Within r²SCAN, Sr6Mg23Cd (Fm-3m) is found to have a unit cell volume (120 atoms) of 3373 Å³ and a volume per atom of 28.11 Å³. Within PBEsol, at 300 K with vibrations, on the crystal relaxed again in that, rock-salt CaO is found to have a unit cell volume (Z = 4) of 110.0 Å³. Within r²SCAN, hexagonal intermetallic CoNi (P-6m2) is found to have a unit cell volume of 63.60 Å³ and a number of atoms in the cell of 6. Within r²SCAN, NbH (Fm-3m) is found to have a unit cell volume (8 atoms) of 80.16 Å³. trigonal nickel tin telluride NiSn2Te3 (P3) was studied in r2SCAN+rVV10, where its unit cell volume equals 1830 Å³, its number of formula units Z equals 11 and its volume per atom equals 27.72 Å³. TiNb2Mo3Co7 (R3m) was studied in MACE-MPA-0 (machine-learned potential), where its unit cell volume (hexagonal axes, 39 atoms) equals 511.0 Å³ and its volume per atom equals 13.10 Å³. Within r²SCAN, orthorhombic potassium nickel antimonide K2NiSb2 (Cmcm) is found to have a unit cell volume (20 atoms) of 625.2 Å³. rhombohedral intermetallic Co4Cu (R-3m) was studied in PBEsol, where its unit cell volume (hexagonal axes) equals 158.8 Å³, its number of atoms in the cell equals 15 and its volume per atom equals 10.59 Å³. monoclinic Mo4S3Se4Te (Pm) was studied in PET-OMAD-S+D3(BJ) (machine-learned potential), where its unit cell volume equals 218.7 Å³ and its number of formula units Z equals 1. Within HSE06+D3(BJ), trigonal ordered TiS0.5Se0.5Te (P3m1) is found to have a unit cell volume (6 atoms) of 133.3 Å³. Within HSE06, hexagonal sodium lithium oxide NaLiO2 (P-6m2) is found to have a unit cell volume of 44.21 Å³ and a number of formula units Z of 1. triclinic bismuth oxide Bi25O38 (P1) was studied in r2SCAN+rVV10, where its unit cell volume equals 1065 Å³, its number of formula units Z equals 1 and its volume per atom equals 16.91 Å³. Within RPBE, WOCl4 (I4) (remark: it relaxed far from the starting structure) is found to have a unit cell volume of 505.4 Å³, a number of formula units Z of 2 and a volume per atom of 42.12 Å³. rhombohedral LaSeAt (R-3m) was studied in rVV10, where its unit cell volume (hexagonal axes, Z = 6) equals 706.5 Å³ and its volume per atom equals 39.25 Å³. LiNbO3-type FeScO3 (R3c) was studied in r2SCAN+U, where its unit cell volume (hexagonal axes) equals 326.7 Å³, its number of atoms in the cell equals 30 and its volume per atom equals 10.89 Å³. Within rSCAN, fluorite-type PtSn2 is found to have a unit cell volume (12 atoms) of 272.2 Å³ and a volume per atom of 22.68 Å³.